Calculated properties

SiS2-type BeCl₂, conduction-band electrons / r2SCAN with spin–orbit coupling / Seebeck coefficient S at T = 600 K and doping concentration 1e+18 cm⁻³: -533 μV/K / Seebeck coefficient S at T = 600 K and doping concentration 1e+19 cm⁻³: -337 μV/K / Seebeck coefficient S at T = 600 K and doping concentration 1e+20 cm⁻³: -164 μV/K / Seebeck coefficient S at T = 600 K and doping concentration 1e+21 cm⁻³: -71 μV/K
tetragonal La₃Mg (I4/mmm) / DFT (r2SCAN) / La 5d partial density of states at the Fermi level per eV per La atom: 1.22 / La 4f partial density of states at the Fermi level per eV per La atom: 0.11
tetragonal Co₅Pt₄ (I4/mmm) / DFT (r2SCAN) / real part of the dielectric constant at a wavelength of 633 nm: -12 / Im(ε) at 633 nm: 26
orthorhombic Sr₄AlTaO₈ (Cmmm), ion: O, by: vacancy, directions: 1 / r2SCAN (on a learned potential's structures, which DFT didn't relax again where its forces were small, with any size correction from that potential's own relaxations) / V_O hopping barrier E_mig for the easiest percolating pathway: 1.05 eV
trigonal Rb₃AmV₂O₈ (P3̄m1) / DFT (r2SCAN) / electron effective mass in the ab plane: 16 m_0
monoclinic C₁₄H₁₂N₂O₆Zn (C2/c) / hybrid DFT (HSE06) / theoretical band gap Eg: 3.13 eV
orthorhombic Tl₂CrSnF₆ (Pmmn) / r2SCAN+U / Cr-projected spin moment magnitude from a calculation with spin-orbit coupling: 3.05 Bohr magnetons
wurtzite-kesterite Ag₂ZnSiS₄, P_Si center, under the most favorable growth conditions for the defect / r2SCAN with HSE06 band edges (remark: further charges may be stable) / formation energy at the VBM for charge state +1: -0.61 eV / formation energy at the VBM for charge state 0: 1.57 eV / formation energy at the VBM for charge state -1: 3.72 eV
orthorhombic ScMn₂CP (Cmcm) / DFT (r2SCAN) / Fermi-level density of states: 0.25 per eV per atom
SrAl2SiO3N2 (P212121) / PBEsol, at the ground state's structure / estimated energy separation from the Ce³⁺ 5d state to the conduction band minimum: 0.34 eV
Sb₅₄Se₄₆ glass / r2SCAN+rVV10 (remark: a learned potential made the glass) / mass per unit volume: 5.579 g/cm^3 / elastic modulus (E): 25.071 GPa / mean coordination number ⟨r⟩: 2.777 / average distance between bonded atoms: 2.735 Å / energy of formation ΔEf: -0.102 eV atom⁻¹
triclinic C₄H₄Br₂ (P1̄), at the lattice parameters of C₄H₄I₂ / rVV10 / hole effective mass mh* harmonically averaged over directions: 3.755 m_0
tetragonal YCuOS (P4/nmm) / DFT (r2SCAN) / band-gap shift per unit pressure: 52.2 meV/GPa / theoretical V(dE_g/dV): -5.09 eV / theoretical slope of the minimum direct gap vs. ln(V/V0): -5.09 eV / bulk modulus: 97.5 GPa
Na2AlF5 (Immm) / DFT (PBEsol) / compression modulus: 55 GPa
tetragonal Ti₂Rh₉Pd (P4/mmm) / DFT (r2SCAN) / real part of the dielectric constant at a wavelength of 633 nm: -14 / Im(ε) at 633 nm: 42
monoclinic MgFeCr₄O₈ (Cm) / r2SCAN+U / Js: 0.16 T